## MnFeSiO4 (space group Pnma)
r²SCAN+U results
magnetic moment: 0.00 μB per atom

## MoTi3(103) surface (space group Immm)
r2SCAN results
surface energy σ: 2.13 J/m^2

## ZnMn3C (space group Pm-3m), -2.4% biaxial strain in the (110) plane
r²SCAN+SOC results
magnetic moment: 1.93 μB per atom
experimental value: unstrained ZnMn3C (perovskite, Pm-3m): saturation moment per atom 0.6 μB

## bixbyite Y2O3, interstitial fluorine (F(i)) diffusion, charge state -1
HSE06 results
energy barrier for three-dimensional migration: 1.88 eV

## Zr3AlGe2Si3 (space group Cmcm), (132) surface
r2SCAN results
surface energy σ: 1.65 J/m^2

## Co2NiTi (space group P4/mmm), at 5 GPa
WC results
magnetic moment: 0.34 μB per atom

## InMnMgS4 (space group Imma)
r²SCAN + spin-orbit coupling results
spin magnetisation: 0.32 T

## SrCaFeO4 (space group I4mm)
HSE06 results
calculated bandgap E_g for a single spin orientation: 2.20 eV

## Cu2P3O9 (space group Cmcm)
r2SCAN results
average volume per atom: 12.3 Å^3/atom

## Cu2ZnSiTe2S2 (space group C2), Rh on Si's site
r²SCAN, against HSE06's band edges results
donor ionization energy ΔE_D from the conduction band edge: 1.17 eV
acceptor energy level E_A measured from the top of the valence band: 0.99 eV
deepest defect level measured from the nearest band edge: 0.79 eV
peak emission energy E_em of the defect: 0.86 eV
classical barrier for nonradiative carrier capture: 1.39 eV

## BaPbF6 (space group R-3m), on the lattice of BaSnF6
PBEsol results
frequency of the lowest Γ-point optical mode (negative values denote imaginary frequencies): -75.14 cm⁻¹
mean electronic dielectric constant ε_∞: 2.766
n_∞ (orientational average): 1.663
Δn (n_e − n_o): 0.078

## Nb2Pb2BaO8 (space group R3m)
OFR2 results
average volume per atom: 16.6 Å^3/atom